compound & symmetry & method & remark & result \\
\hline
LiFeHf2O6 & R3 & r2SCAN & - & conventional cell volume (hexagonal axes, 30 atoms) 340.7 Å³; volume per atom 11.36 Å³ \\
Ga5 H9 & I4mm, no. 107 & r2SCAN+D3(BJ) & - & conventional cell volume (Z = 2) 448.6 Å³ \\
Pd4GeSi3 & Pm & PET-OMat-S (machine-learned potential) & - & volume of the unit cell 123.7 Å³; number of formula units Z 1; volume per atom 15.46 Å³ \\
Br1 Cl1 Sn1 & Cmmm, no. 65 & r2SCAN & - & unit cell volume 408.7 Å³; number of atoms in the cell 12 \\
Mg3 Se7 Zn4 & R3, no. 146 & PBEsol & - & volume of the unit cell (hexagonal axes) 1005 Å³; number of formula units Z 3; volume per atom 23.93 Å³ \\
Hf1 Se3 Te1 V1 & Pm, no. 6 & r2SCAN+rVV10 & - & unit-cell volume 290.5 Å³; number of atoms in the cell 12; volume per atom 24.20 Å³ \\
Cu4 Ga3 Zn1 & R-3m, no. 166 & PET-OMat-S (machine-learned potential) & - & volume of the unit cell (hexagonal axes, 24 atoms) 325.9 Å³ \\
Ca1 Si2 & I4/mmm, no. 139 & PBE & - & unit cell volume 145.0 Å³; number of atoms in the cell 6 \\
rocksalt YS & Fm-3m, no. 225 & PBEsol & - & cell volume (Z = 4) 162.8 Å³ \\
Br6 In2 Ti1 & Fm-3m, no. 225 & PBE & - & unit cell volume 1153 Å³; number of formula units Z 4; volume per atom 32.04 Å³ \\
Al1 B2 O6 Sc1 & R-3, no. 148 & r2SCAN & - & cell volume (hexagonal axes) 267.9 Å³; number of atoms in the cell 30; volume per atom 8.930 Å³ \\
Hg1 Na1 O4 P1 & Cmcm, no. 63 & r2SCAN & - & unit cell volume 355.6 Å³; number of atoms in the cell 28 \\
O2 Si1 & Fd-3m, no. 227 & r2SCAN & - & cell volume V 405.7 Å³; number of formula units Z 8; volume per atom 16.90 Å³ \\
Ga1 H2 Li1 Na1 & I4mm, no. 107 & PBE & - & unit-cell volume 130.3 Å³; number of atoms in the cell 10 \\
Rb2AuBi & Cmcm & PBEsol & - & volume of the conventional unit cell 611.0 Å³; number of formula units Z 4 \\
O5 P1 Ta1 & C2/c, no. 15 & PBEsol & - & cell volume V 362.0 Å³; number of atoms in the cell 28 \\
Cd1 Hg4 Se1 Te4 & I-4, no. 82 & Stillinger-Weber (force field) & - & conventional cell volume 651.5 Å³; number of formula units Z 2; volume per atom 32.58 Å³ \\
Cd1 F5 Ni1 & C2/c, no. 15 & r2SCAN+U & - & unit-cell volume 371.0 Å³; number of formula units Z 4 \\
Sc9B3In2Sn & P-3m1 & SevenNet-0 (machine-learned potential) & - & unit-cell volume (15 atoms) 309.3 Å³ \\
Ca3Se2S & P-3m1 & r2SCAN+rVV10 & - & unit cell volume (6 atoms) 148.6 Å³ \\
BiNiTe & Pmn21 & r2SCAN+rVV10 & - & unit-cell volume (6 atoms) 137.8 Å³ \\
AlB2-type MgB2 & P6/mmm & r2SCAN & - & unit cell volume (Z = 1) 28.64 Å³ \\
Sn1 Ti2 Zn1 & I4/mmm, no. 139 & LDA & - & cell volume V 128.9 Å³; number of formula units Z 2 \\
Ag2 Se4 Sr1 Zr1 & Cmm2, no. 35 & AM05 & - & unit cell volume 389.4 Å³; number of atoms in the cell 16 \\
ordered ZnS0.75Se0.25 & P3m1, no. 156 & PBEsol & - & unit cell volume (8 atoms) 159.4 Å³; volume per atom 19.92 Å³ \\
ordered Sr0.5Ca0.5PdAl2Si & C2, no. 5 & HSE06 & - & unit-cell volume 381.5 Å³; number of atoms in the cell 20 \\
Ga4 Ir3 Mn1 & Im-3m, no. 229 & r2SCAN & not the ground state & conventional cell volume (16 atoms) 223.0 Å³; volume per atom 13.94 Å³ \\
Bi1 Ge2 Sr2 & Cmmm, no. 65 & r2SCAN+rVV10 & - & unit cell volume (10 atoms) 285.1 Å³ \\
zincblende AlAs & - & r2SCAN0 & - & unit cell volume (Z = 4) 181.0 Å³ \\
SrCaBr2 & R-3m & BLYP & doubtful: it relaxed to a cell whose proportions differ from the given one's by over 8% & cell volume (hexagonal axes) 500.9 Å³; number of atoms in the cell 12 \\
cubic LaTiO3 & Pm-3m, no. 221 & MACE-MPA-0 (machine-learned potential) & - & unit cell volume (Z = 1) 62.01 Å³ \\
Cr2 Mn2 Ni1 Se6 & C2/m, no. 12 & r2SCAN & - & volume of the conventional unit cell 435.6 Å³; number of atoms in the cell 22; volume per atom 19.80 Å³ \\